First-principles data

WSSe on CdPSe3 | r2SCAN+rVV10 with HSE06 band edges | barrier height for electrons going from CdPSe3 to WSSe: 0.529 eV
vertical BiI3/MoSe2 heterostructure of monolayers | r2SCAN+rVV10 with HSE06 band edges | barrier height for electrons going from MoSe2 to BiI3: -0.824 eV
vertical PtSeS/ZrS2 heterostructure of monolayers | r2SCAN+rVV10 with HSE06 band edges | barrier height for electrons going from ZrS2 to PtSeS: 0.378 eV
vertical WS2/ZnPS3 heterostructure of monolayers | r2SCAN+rVV10 with HSE06 band edges | barrier height for electrons going from ZnPS3 to WS2: -0.449 eV
vertical MoSTe/Mo0.75W0.25Te2 heterostructure of monolayers | r2SCAN+rVV10 with HSE06 band edges | barrier height for electrons going from Mo0.75W0.25Te2 to MoSTe: 0.380 eV
vertical Mo0.25W0.75S2/WTe2 heterostructure of monolayers | r2SCAN+rVV10 with HSE06 band edges | barrier height for electrons going from WTe2 to Mo0.25W0.75S2: -0.280 eV
GaSe on BiI3 | r2SCAN+rVV10 with HSE06 band edges | barrier height for electrons going from BiI3 to GaSe: 1.29 eV
vertical CaFI/GaS heterostructure of monolayers | r2SCAN+rVV10 with HSE06 band edges | barrier height for electrons going from GaS to CaFI: 1.74 eV
vertical Mo0.5W0.5Se2/MoS2 heterostructure of monolayers | r2SCAN+rVV10 with HSE06 band edges | barrier height for electrons going from MoS2 to Mo0.5W0.5Se2: 0.478 eV
WSTe on MoSeS | r2SCAN+rVV10 with HSE06 band edges (remark: unreliable, as it has next to no gap) | barrier height for electrons going from MoSeS to WSTe: 1.137 eV
vertical MoSeS/HfSeS heterostructure of monolayers | r2SCAN+rVV10 with HSE06 band edges | barrier height for electrons going from HfSeS to MoSeS: 0.366 eV
vertical PtSTe/PtSSe heterostructure of monolayers | r2SCAN+rVV10 with HSE06 band edges | barrier height for electrons going from PtSSe to PtSTe: 0.0313 eV